ordered Al0.75Ga0.25P0.25As0.25Sb0.5 (space group Amm2, no. 38) was studied in SevenNet-0 (machine-learned potential), where its volume of the conventional unit cell equals 412.3 Å³ and its number of atoms in the cell equals 16.
Within DFT-PBEsol, PdPtSi (space group C2/m, no. 12) is found to have a volume of the conventional unit cell of 182.2 Å³, a number of formula units Z of 4 and a volume per atom of 15.18 Å³.
Rb2GeTe2Se (space group C2/m, no. 12) was studied in r²SCAN+rVV10, where its unit cell volume equals 923.8 Å³ and its number of atoms in the cell equals 24.
Within DFT-PBEsol, AlBN2 (space group R3m) is found to have a unit cell volume (hexagonal axes, 12 atoms) of 98.69 Å³.
Mo3Al2GeSi3 (space group C2) was studied in r²SCAN+rVV10, where its volume of the conventional unit cell (18 atoms) equals 253.4 Å³ and its volume per atom equals 14.08 Å³.
Within DFT-HSE06, Sc3RhNi2 (space group P4/mmm, no. 123) is found to have a cell volume V of 95.88 Å³ and a number of formula units Z of 1.
Cs3RbAuBr3 (space group Amm2) was studied in DFT-PBEsol, where its volume of the conventional unit cell equals 717.0 Å³, its number of atoms in the cell equals 16 and its volume per atom equals 44.81 Å³.
SnPtO4 (space group I4_1md, no. 109) was studied in TM, where its unit cell volume (Z = 4) equals 279.8 Å³ and its volume per atom equals 11.66 Å³.
Within HISS+SOC, Ba6SrCa2Zn3 (space group Cmm2, no. 35) is found to have a unit cell volume (Z = 2) of 1113 Å³ and a volume per atom of 46.39 Å³.
Within PET-OMat-S (machine-learned potential), BeZnSi2P4 (space group I-4, no. 82) is found to have a unit cell volume of 288.7 Å³, a number of atoms in the cell of 16 and a volume per atom of 18.05 Å³.
Within PET-OMat-S (machine-learned potential), Ti2MnFe (space group Fm-3m) is found to have a cell volume (16 atoms) of 208.8 Å³.
W3TaFe8 (space group P3m1, no. 156) was studied in SevenNet-0 (machine-learned potential), where its cell volume (12 atoms) equals 148.3 Å³.
CsGaTi2O6 (space group Immm, no. 71) was studied in r²SCAN+rVV10, where its unit-cell volume equals 573.6 Å³ and its number of formula units Z equals 4.
CuGa2AsS2 (space group I-4m2) was studied in DFT (LDA), where its unit cell volume equals 232.8 Å³ and its number of formula units Z equals 2.
Within HSEsol, AuAgIn2 (space group Pm, no. 6) is found to have a unit cell volume (4 atoms) of 80.96 Å³.
Co6PdNi (space group Pm) was studied in DFT-PBEsol, where its unit cell volume equals 87.93 Å³ and its number of atoms in the cell equals 8.
Within rev-vdW-DF2, Bi4SeTe5 (space group Cm, no. 8) is found to have a unit cell volume of 663.0 Å³ and a number of formula units Z of 2.
Within r²SCAN+rVV10, LuVBi2 (space group Cmcm, no. 63) is found to have a unit-cell volume (Z = 24) of 2537 Å³.
Within PET-OMat-S (machine-learned potential), 1T-palladium diselenide (space group P-3m1, no. 164) is found to have a volume of the unit cell of 62.20 Å³ and a number of formula units Z of 1.
YTeF (space group P-6m2, no. 187) was studied in r²SCAN+rVV10, where its unit cell volume (3 atoms) equals 62.58 Å³ and its volume per atom equals 20.86 Å³.
Within DFT-PBEsol, Al2C3N6 (space group R-3c) is found to have a unit cell volume (hexagonal axes) of 704.3 Å³ and a number of formula units Z of 6.
CsTlTiCl5Br (space group Imm2, no. 44) was studied in DFT-r2SCAN, where its conventional cell volume (18 atoms) equals 531.6 Å³.
VIr3Ge4 (space group Pm, no. 6) was studied in DFT-r2SCAN, where its unit cell volume (8 atoms) equals 126.1 Å³ and its volume per atom equals 15.76 Å³.
Within DFT-HSE06, AuCoS2 (space group P6_3/mmc, no. 194) is found to have a unit-cell volume of 135.3 Å³, a number of atoms in the cell of 8 and a volume per atom of 16.91 Å³.
Within DFT-HSE06, BeMgO2 (space group I-42d) is found to have a unit-cell volume of 144.0 Å³ and a number of atoms in the cell of 16.
Within DFT-r2SCAN, Hf3Ga (space group Pm-3m, no. 221) is found to have a unit-cell volume (4 atoms) of 79.08 Å³.
Within DFT-PBEsol, Ga3SbN4 (space group P3m1, no. 156) is found to have a unit cell volume (Z = 1) of 102.0 Å³.
C15 HfZn2 (space group Fd-3m) was studied in HSEsol, where its unit cell volume (Z = 8) equals 385.0 Å³.
cubic barium fluoride was studied in DFT-PBE, where its volume of the conventional unit cell equals 243.7 Å³, its number of atoms in the cell equals 12 and its volume per atom equals 20.31 Å³.
Mg3Mn2H16 (space group P-4, no. 81) was studied in DFT-r2SCAN, where its volume of the conventional unit cell (Z = 1) equals 154.1 Å³.
SrMg11Ag (space group C2/m) was studied in DFT-r2SCAN, where its unit cell volume (26 atoms) equals 621.4 Å³.
ordered Ba0.25Sr0.75AgP0.5As0.5 (space group Cm, no. 8) was studied in DFT-PBEsol, where its unit cell volume (24 atoms) equals 575.1 Å³.